r2SCAN+U predicts that Fe3O8Sr2Y in P4/mmm has a Cv(50 K) of 45 J/(mol K), a Cv(100 K) of 129 J/(mol K), a Cv(200 K) of 234 J/(mol K), a Cv(298 K) of 283 J/(mol K), a Cv(600 K) of 329 J/(mol K) and a Cv(1000 K) of 342 J/(mol K). DFT-r2SCAN predicts that AsO33Ta12 in C2 has a ΔE_hull of 25 meV atom⁻¹, a cohesive energy of 7.09 eV/atom, a total DOS at the Fermi energy of 0.17 per eV per atom, an unrenormalized Sommerfeld coefficient γ0 of 18.4 mJ/(mol K²), a density of 7.32 g/cm^3 and a formation energy E_f calculated with spin–orbit coupling (SOC) of -2.908 eV/atom. r2SCAN+U gives CoF6Ge in R-3 a Cv(50 K) of 25.6 J/(mol K), a Cv(100 K) of 70.4 J/(mol K), a Cv(200 K) of 130.4 J/(mol K), a Cv(298 K) of 160.0 J/(mol K), a Cv(600 K) of 188.0 J/(mol K) and a Cv(1000 K) of 195.2 J/(mol K). DFT-r2SCAN gives BaO4Sr3 in Cmmm a volume V at T = 300 K of 18.46 A^3/atom, a crystal density (300 K) of 5.22 g/cm^3, a static bulk modulus of 88 GPa, a bulk modulus at 0 K of 86 GPa, a bulk modulus at 300 K of 83 GPa and a Cp at 300 K of 185.6 J/(mol K). r2SCAN+rVV10 predicts that Ba11Bi10 in I4/mmm has a ΔE_hull of 11 meV atom⁻¹, a cohesive energy of 3.51 eV/atom, a total DOS at the Fermi energy of 0.20 per eV per atom, an unrenormalized Sommerfeld coefficient γ0 of 9.9 mJ/(mol K²), a density of 6.92 g/cm^3 and a formation energy E_f calculated with spin–orbit coupling (SOC) of -1.132 eV/atom. DFT-r2SCAN gives Mg3FePt12 in P4/mmm a ΔE_hull of 1 meV atom⁻¹, a cohesive energy of 5.42 eV/atom, a total DOS at the Fermi energy of 0.82 per eV per atom, an unrenormalized Sommerfeld coefficient γ0 of 30.9 mJ/(mol K²), a density of 17.05 g/cm^3 and a formation energy E_f calculated with spin–orbit coupling (SOC) of -0.520 eV/atom. DFT-r2SCAN predicts that N4ScTi3 in Cmmm has a ΔE_hull of 11 meV atom⁻¹, a cohesive energy of 6.65 eV/atom, a total DOS at the Fermi energy of 0.38 per eV per atom, an unrenormalized Sommerfeld coefficient γ0 of 7.12 mJ/(mol K²) and a density of 5.14 g/cm^3. r2SCAN+U+rVV10 gives CoMn2O6 in C2/m a Cv(50 K) of 11.7 J/(mol K), a Cv(100 K) of 36.9 J/(mol K), a Cv(200 K) of 105.3 J/(mol K), a Cv(298 K) of 152.1 J/(mol K), a Cv(600 K) of 201.6 J/(mol K) and a Cv(1000 K) of 216.0 J/(mol K). PBEsol+DMFT predicts that Nb3Co3Pt2 in Pmm2 (on the lattice of Mo3Co3Pt2) has a Sommerfeld coefficient of 61.856 mJ/(mol K²). DFT-r2SCAN predicts that Ca2InPt4Sb3 in P-4m2 has a ΔE_hull of 85 meV atom⁻¹, a cohesive energy of 4.49 eV/atom, a total DOS at the Fermi energy of 0.48 per eV per atom, an unrenormalized Sommerfeld coefficient γ0 of 11.3 mJ/(mol K²), a density of 9.98 g/cm^3 and a formation energy E_f calculated with spin–orbit coupling (SOC) of -0.768 eV/atom. r2SCAN+rVV10 gives non-crystalline Al0.8Y0.2O1.5 (remark: a learned potential made the glass) a vibrational entropy at 300 K of 1.79 k_B per atom and a ZPVE of 85.1 meV atom⁻¹. PBEsol+DMFT gives IrMn3N in Pm-3m (remark: not the ground state) a Sommerfeld coefficient of 35.205 mJ/(mol K²). r2SCAN+U predicts that Ac3ZnFe2O9 in P-3m1 has a ΔE_hull of 12 meV atom⁻¹, a total DOS at the Fermi energy of 0.11 per eV per atom, an unrenormalized Sommerfeld coefficient γ0 of 3.8 mJ/(mol K²), a density of 8.87 g/cm^3 and a formation energy E_f calculated with spin–orbit coupling (SOC) of -2.747 eV/atom. PBEsol+DMFT gives Sc2CoGaGe in C2/m a Sommerfeld coefficient of 8.480 mJ/(mol K²). DFT-r2SCAN predicts that Al2Ca8Ge in Immm has a ΔE_hull of 85 meV atom⁻¹, a cohesive energy of 2.76 eV/atom, a total DOS at the Fermi energy of 0.33 per eV per atom, an unrenormalized Sommerfeld coefficient γ0 of 8.7 mJ/(mol K²) and a density of 2.19 g/cm^3. DFT-PBEsol gives As8Pd3Pt in R-3 an average linear thermal expansion coefficient at 300 K of 8.444 ×10⁻⁶ K⁻¹, a mean Gruneisen parameter ⟨γ⟩ (300 K) of 1.581, a constant-pressure heat capacity at 300 K of 283.3 J/(mol K) and a standard entropy at 298.15 K of 365.6 J/(mol K).